Simulation summary

[r2SCAN+U] Sr2MnTeO6 [I4/m]: magnetization M = 0.0 μ_B/atom
[r2SCAN meta-GGA] CrNiRhPt [Pmmm]: density of states at the Fermi energy = 1.05 per eV per atom
[r2SCAN+rVV10] RbLuO2 (0001) (R-3m) on a RbTbS2 (0001) (R-3m) substrate, fit 2: interfacial work of separation = 1.07 J m-2, shortest nearest-neighbor distance across the interface = 2.67 Å, dipole-induced potential shift at the interface = -0.134 eV
[r2SCAN+rVV10] C3H11AlOSi [C2/c]: density of states effective mass for electrons = 1.1 mₑ, effective density of states in the conduction band at room temperature = 2.7e+19 cm⁻³, ΔE to next CB = 0.47 eV, effective hole mass = 5.4 mₑ, density-of-states mass m_d* for holes = 9.2 mₑ, valence-band effective DOS at room temperature = 7e+20 cm⁻³
[r2SCAN shifted to the HSE06 gap] BaAuScSe2S [Cmcm]: refractive index n along [100] at λ = 589 nm = 3.13, refractive index along the b axis at 589 nm = 2.97, index of refraction along c at a wavelength of 589 nm = 3.18
[MACE-MPA-0 (machine-learned potential)] NbTa3C2 [C2/m], +3% biaxial strain in the (001) plane: E_strained − E_unstrained = 35.45 meV atom⁻¹, average in-plane stress (tensile positive) = 12.56 GPa
[r2SCAN+rVV10] NiCrSe4 [C2/m]: incompressibility = 48 GPa
[HSE06 hybrid DFT] carborundum (SiC), tin hopping between interstitial positions, 3C, 2+ charge state (remark: The final single points moved r2SCAN's barrier by +0.29 eV, so it depends on the k-points, or on which electronic state a run finds; In r2SCAN another form that isn't compact lies up to 0.3 eV below the one that the barrier counts from; At the lowest form or the saddle a carrier is only weakly bound, and spreads over much of the supercell; At the highest saddle the closed shell isn't the lowest electronic state; r2SCAN's value in the smaller cell, where this and the later corrections are taken, differs from the larger cell's by 0.20 eV; this method missed its lab check): three-dimensional diffusion barrier = 4.15 eV